DFT results

r2SCAN meta-GGA gives Eu2YBe2Si4 [Cmmm] a unit cell volume (18 atoms) of 339.8 Å³. r2SCAN meta-GGA gives monoclinic Ga6NSbP2As2 [Pm] a volume of the unit cell of 248.4 Å³, a number of formula units Z of 1 and a volume per atom of 20.70 Å³. r2SCANh predicts that monoclinic Sr7CaTa16O48 [Cm] has a unit cell volume of 1875 Å³, a number of atoms in the cell of 144 and a volume per atom of 13.02 Å³. GGA-PBEsol predicts that Ta2Zr3 [Fmmm] has a volume of the unit cell (20 atoms) of 402.2 Å³. GGA-PBEsol gives orthorhombic Ru3CoRh2Al6 [Cmmm] (remark: doubtful: it relaxed to a cell whose proportions differ from the given one's by over 8%) a volume of the conventional unit cell (24 atoms) of 309.2 Å³. r2SCAN+rVV10 gives orthorhombic Sc3SiS2 [Immm] a unit-cell volume of 222.4 Å³ and a number of formula units Z of 2. GGA-PBEsol predicts that tetragonal CaCo2Si2 [I4/mmm] has a cell volume V (10 atoms) of 145.1 Å³. r2SCAN meta-GGA gives monoclinic NaInSb [C2/m] a unit cell volume (12 atoms) of 382.9 Å³ and a volume per atom of 31.91 Å³. MACE-MPA-0 (machine-learned potential) predicts that orthorhombic Mo4RhPt2Ni [Amm2] has a volume of the conventional unit cell (16 atoms) of 235.1 Å³. HSE06 hybrid DFT gives Cd2ZnSe3 [Cc] a volume of the conventional unit cell of 645.3 Å³ and a number of atoms in the cell of 24. SevenNet-0 (machine-learned potential) predicts that Ba2PbSnO6 [P4/mmm] has a unit cell volume of 156.1 Å³ and a number of formula units Z of 1. PET-OMAD-S (machine-learned potential) gives orthorhombic SnGeO4 [Cmmm] a cell volume of 129.3 Å³, a number of formula units Z of 2 and a volume per atom of 10.77 Å³. optB88-vdW gives ZrSSe [P3m1] a cell volume V of 73.32 Å³ and a number of atoms in the cell of 3. r2SCAN meta-GGA predicts that Ce4Tm11S22 [C2/m] has a unit cell volume of 1718 Å³, a number of atoms in the cell of 74 and a volume per atom of 23.21 Å³. HSE06 hybrid DFT predicts that orthorhombic AgCu2AsS4 [Pmn21] has a unit cell volume (16 atoms) of 316.4 Å³. r2SCAN-L gives BaPt2BAs [I4mm] a conventional cell volume of 203.6 Å³ and a number of formula units Z of 2. GGA-PBE predicts that hexagonal ordered Cs0.5Rb0.5Au [P63/mmc] has a conventional cell volume (8 atoms) of 377.7 Å³ and a volume per atom of 47.21 Å³. r2SCAN meta-GGA gives cubic FeNiAl2 [Fm-3m] a cell volume (Z = 4) of 189.4 Å³. r2SCAN meta-GGA predicts that monoclinic Sr2Ti6O13 [C2/m] has a volume of the conventional unit cell (Z = 2) of 514.1 Å³. r2SCAN meta-GGA predicts that hexagonal HgMoF6 [P63/mmc] has a volume of the unit cell (Z = 2) of 290.3 Å³ and a volume per atom of 18.14 Å³. GGA-PBEsol gives cubic Ta3VC4 [Pm-3m] a cell volume V (8 atoms) of 84.00 Å³ and a volume per atom of 10.50 Å³. GGA-PBEsol predicts that cubic FePdRhGe [F-43m] has a conventional cell volume (16 atoms) of 217.0 Å³. HSE06+D3(BJ) gives trigonal TiMoS3Se [P3m1] a cell volume V of 107.0 Å³ and a number of formula units Z of 1. r2SCAN meta-GGA predicts that monoclinic Na2TeO3 [P21/c] has a unit-cell volume of 345.4 Å³ and a number of atoms in the cell of 24.